LiBaSb in P6_3/mmc, (10-12) surface plane
functional: DFT-r2SCAN
surface energy: 0.58 J/m2

Hf4NiN2 in Cmcm, (130) surface plane, treated as non-magnetic
functional: DFT-r2SCAN
surface energy: 1.93 J/m2

TiPd4Al3 in R-3m, (11-20) surface, 10.9 Å film
functional: DFT-HSE06
remark: doubtful: it includes the strain energy of another functional's geometry
surface energy: 1.44 J/m2

potassium bismuthate in R-3c, (11-20) surface plane
functional: DFT-r2SCAN
surface energy: 0.92 J/m2